Computed values

crystal; symmetry; system; functional; remark; result
As1 O3 Ti1; P-1, No. 2; -; r2SCAN+U+rVV10; the magnetic order is undecided; net moment 0.20 μB per atom
Ag5 Al3; Fmm2, No. 42; -; DFT (r2SCAN); -; "mean Bader charge (Ag) -0.52 e; mean Bader charge (Al) 0.87 e"
Ba1 Cu1 P3 Si2; P2_1/m, No. 11; vacant silicon site; r2SCAN with HSE06 band edges; further charges may be stable; "zero phonon line (electron capture at charge +2) 0.68 eV; relaxation energy (electron capture at charge +2) 0.25 eV; mean phonon energy (electron capture at charge +2) 24 meV; lower bound on the Huang Rhys factor (electron capture at charge +2) 10.0; classical barrier to nonradiative capture (electron capture at charge +2) 0.20 eV; emission peak if radiative (electron capture at charge +2) 0.44 eV"
Er2Zn(SO4)2(TeO3)2; P-1; -; DFT (r2SCAN); -; "mean Bader charge (Er) 2.32 e; mean Bader charge (Zn) 1.41 e; mean Bader charge (Te) 2.41 e; mean Bader charge (S) 4.10 e; mean Bader charge (O) -1.36 e"